{"compound": "LaSc2Rh9", "space_group": "C2/m", "system": "Ni substituting for Rh (12-fold site), 1 in 27", "method": "DFT-r2SCAN", "electronic DOS in a window of about ±0.4 eV centered on the Fermi energy [states/eV per atom]": 0.924}
{"compound": "YPd3 on CdSe(000-1)", "method": "DFT-r2SCAN", "interfacial energy [J m-2]": 0.40}
{"compound": "Ta(100) deposited on rhombohedral Ga2O3(01-12)", "method": "r2SCAN+rVV10 with HSE06 band edges", "remark": "this method failed a lab check: a barrier's change between two metals on one substrate", "n-type SBH [eV]": 0.635, "p-type SBH [eV]": 4.00}
{"compound": "K3Os(SO2)(CN)4·H2O", "space_group": "P-1", "method": "r2SCAN+rVV10", "S 3p electron count per atom (filled states)": 2.5, "band center ε_3p − E_VBM of occupied S states [eV]": -6.41}
{"compound": "C8H16CuN8Ni", "space_group": "P-1", "method": "r2SCAN+rVV10 shifted to the HSE06 gap", "energy at which direct absorption first reaches 1 per micrometre [eV]": 4.59, "calculated absorption onset relative to the band gap [eV]": 0.61, "energy at which direct absorption first reaches 10 per micrometre [eV]": 5.48, "α at 589 nm (direct transitions only) [per μm]": 0.00, "photovoltaic efficiency limit of a 0.5 μm film from direct optical transitions [%]": 0.0}
{"compound": "NbPt2ScSn2", "space_group": "Pmn2_1", "method": "DFT-r2SCAN", "electron polaron coupling constant α": 0.240, "electron polaron binding energy [meV]": 6.2, "effective mass of the electron polaron [mₑ]": 0.73, "Fröhlich coupling constant α for holes": 0.279, "E_bind of the hole polaron [meV]": 7.2, "m* (hole polaron) [mₑ]": 0.86}
{"compound": "Bi2BrGdO4", "space_group": "P4/mmm", "method": "DFT-r2SCAN", "Bi 6p electron count per atom (filled states)": 1.4, "band center ε_6p − E_VBM of occupied Bi states [eV]": -3.43, "O 2p electron count per atom (filled states)": 5.0, "band center ε_2p − E_VBM of occupied O states [eV]": -2.33, "Br 4p electron count per atom (filled states)": 5.6, "band center ε_4p − E_VBM of occupied Br states [eV]": -1.65}
{"compound": "Na2O3S", "space_group": "P-3", "method": "DFT-r2SCAN", "frequency of the highest polar LO mode [1/cm]": 1040}
{"compound": "ordered Ga0.5Al0.5Te", "space_group": "P-6m2", "method": "r2SCAN+rVV10", "avg. Bader vol. (Ga) [Å³]": 20.0, "avg. Bader vol. (Al) [Å³]": 11.7, "avg. Bader vol. (Te) [Å³]": 44.2}
{"compound": "C8H12Li2N2O13", "space_group": "P21/m", "system": "(010) surface, ending in 2 H over C2HO2", "method": "r2SCAN+rVV10", "surface energy [J m-2]": 0.4}
{"compound": "Ag3AuSeS", "space_group": "I213", "system": "Sr on Ag's site, site 12b at 0.86 0 0.25, in the growth that favours it most", "method": "r2SCAN with HSE06 band edges", "defect formation energy with E_F halfway between the VBM and CBM [eV]": 0.92}
{"compound": "Ta2.625Ru0.375N5", "space_group": "Cmcm", "system": "random alloy", "method": "DFT-r2SCAN", "mean absolute spin magnetic moment within Ru atomic spheres [μ_B]": 0.63}